Crystal & Space group & Case & Method & Remark & Result \\
\hline
Mg$_{2}$LaAu$_{2}$Ga$_{2}$ & R$\bar{3}$m & on the lattice of Mg2HfAu2Ga2 & r2SCAN & - & average nearest-neighbor distance 2.652 Å; ⟨d$_{NN}$⟩ (La site, 14-fold coordination) 3.204 Å \\
La$_{5}$Ni$_{2}$Au$_{2}$ & Cmce & - & r2SCAN & - & V$_{zz}$(Ni) -6.78 ×10²¹ V/m²; electric field gradient asymmetry η at the nickel nucleus 0.79; absolute value of the nuclear quadrupole coupling constant of nickel 26.6 MHz; highest nuclear quadrupole resonance frequency of nickel 14.6 MHz \\
Ca$_{2}$BiGaO$_{6}$ & P2$_{1}$/c & F$_{O}$ center, site 4e at 0.26 0.7 0.05, in equilibrium with the phases into which the crystal would decompose & r2SCAN with HSE06 band edges & further charges may be stable & formation energy ΔE$_{f}$ with the Fermi level at the center of the bandgap 0.22 eV \\
ordered Ba$_{0.5}$Sr$_{0.5}$Mg$_{2}$ & F$\bar{4}$3m & neutral Ba$_{i}$ center, 24-atom cell & vdW-DF-cx & - & mean density of states in a window of roughly ±0.4 eV centred on E$_{F}$ 0.755 states/eV per atom \\
gamma-BIBO & - & - & r2SCAN & - & root-mean-square displacement of Bi along one axis at 298 K 0.078 Å; root-mean-square displacement of B along one axis at 298 K 0.060 Å; root-mean-square displacement of O along one axis at 298 K 0.070 Å \\
C$_{11}$H$_{11}$NO$_{4}$ & P$\bar{1}$ & - & r2SCAN+rVV10 & - & electron effective mass for density of states calculations 15 m₀; electron effective density of states (Nc) at 300 K 1.4e+21 per cm³; energy difference between the first and second conduction bands 0.01 eV; effective mass of holes 7.7 m₀; density of states effective mass of holes 9.3 m₀; N$_{v}$ at 300 K 7.2e+20 per cm³ \\
Mn$_{3}$GeC & R$\bar{3}$m & double counting: fixed, bands: pbesol, kelvin: 600 & PBEsol+DMFT at 600 K with a fixed double counting & - & magnetic-ion character at the poorer band edge in DMFT, set to 0 if gapless or if a wide band determines the gap 0.00 %; DMFT average long-lived local moment per Mn atom 1.23 μB \\
RbNaOsF6 & P312 & - & r2SCAN & - & V/N 18.5 A^3/atom \\